{"formula": "L12 Ni3In", "xc": "DFT (PBEsol)", "volume of the unit cell [Å³]": 49.89, "number of formula units Z": 1}
{"formula": "CoPt3Si8", "sg": "Cmmm", "xc": "DFT (PBE)", "volume of the unit cell [Å³]": 369.5, "number of formula units Z": 2, "volume per atom [Å³]": 15.39}
{"formula": "CrIr4Rh2Pd", "sg": "P-4m2", "xc": "PET-OMat-S (machine-learned potential)", "volume of the unit cell [Å³]": 112.7, "number of atoms in the cell": 8}
{"formula": "AgPtPS2", "sg": "Cmc21", "xc": "r²SCAN+rVV10", "volume of the unit cell (Z = 4) [Å³]": 363.4, "volume per atom [Å³]": 18.17}
{"formula": "Zr2AuAg", "sg": "P4/mmm", "xc": "DFT (PBEsol)", "volume of the unit cell [Å³]": 76.08, "number of formula units Z": 1, "volume per atom [Å³]": 19.02}
{"formula": "Tl2ThF6", "sg": "P-62m", "xc": "r²SCAN+rVV10", "volume of the unit cell [Å³]": 153.8, "number of formula units Z": 1}
{"formula": "tetragonal PbTiO3", "xc": "r²SCANh", "volume of the unit cell [Å³]": 65.90, "number of formula units Z": 1}
{"formula": "Y5Sc4In4", "sg": "I4/m", "xc": "r²SCAN+D3(BJ)", "volume of the unit cell (Z = 2) [Å³]": 700.3, "volume per atom [Å³]": 26.93}
{"formula": "In4GaAs4Sb", "sg": "R3m", "xc": "DFT-LDA", "volume of the unit cell (hexagonal axes, 30 atoms) [Å³]": 832.1}
{"formula": "K4NaCl5", "sg": "Immm", "xc": "PET-OMAD-S (machine-learned potential)", "volume of the unit cell [Å³]": 575.2, "number of atoms in the cell": 20}
{"formula": "KAuTe", "sg": "P63/mmc", "xc": "r²SCAN+rVV10", "volume of the unit cell (Z = 2) [Å³]": 182.2, "volume per atom [Å³]": 30.37}
{"formula": "LaZn", "sg": "Pm-3m", "xc": "r2SCAN meta-GGA", "volume of the unit cell [Å³]": 52.77, "number of atoms in the cell": 2, "volume per atom [Å³]": 26.38}
{"formula": "Pt3Mg3SnSb", "sg": "Pmm2", "xc": "DFT (PBEsol)", "volume of the unit cell (Z = 1) [Å³]": 143.7}
{"formula": "Ba2YGaTe5", "sg": "Cmc21", "xc": "vdW-DF-cx", "volume of the unit cell [Å³]": 1237, "number of formula units Z": 4}
{"formula": "LaGeBO5", "sg": "P31", "xc": "r2SCAN meta-GGA", "volume of the unit cell [Å³]": 292.8, "number of atoms in the cell": 24, "volume per atom [Å³]": 12.20}
{"formula": "GeTe", "sg": "Pmma", "xc": "rev-vdW-DF2", "volume of the unit cell (Z = 2) [Å³]": 138.6}
{"formula": "Ge2BiSbTe5", "sg": "Cm", "xc": "SevenNet-0 (machine-learned potential)", "volume of the unit cell (Z = 2) [Å³]": 599.8, "volume per atom [Å³]": 33.32}
{"formula": "Ti4P3S", "sg": "P63/mmc", "xc": "r2SCAN meta-GGA", "volume of the unit cell [Å³]": 248.0, "number of atoms in the cell": 16}
{"formula": "NaGaGeS4", "sg": "I-4", "xc": "B3LYP", "volume of the unit cell (Z = 2) [Å³]": 360.8}
{"formula": "perovskite KMgF3", "xc": "DFT (PBEsol)", "volume of the unit cell (5 atoms) [Å³]": 63.41}
{"formula": "BaMoPO6", "sg": "P312", "xc": "PBEsol+U", "remark": "not the ground state", "volume of the unit cell [Å³]": 122.1, "number of formula units Z": 1}
{"formula": "ZrPdAgIn", "sg": "F-43m", "xc": "r2SCAN meta-GGA", "volume of the unit cell [Å³]": 295.5, "number of atoms in the cell": 16, "volume per atom [Å³]": 18.47}
{"formula": "Mo2Co2NiSi4", "sg": "P3m1", "xc": "DFT (PBEsol)", "volume of the unit cell [Å³]": 121.0, "number of formula units Z": 1}
{"formula": "MnSnNi6", "sg": "Fm-3m", "xc": "PET-OMat-S (machine-learned potential)", "volume of the unit cell (32 atoms) [Å³]": 388.3}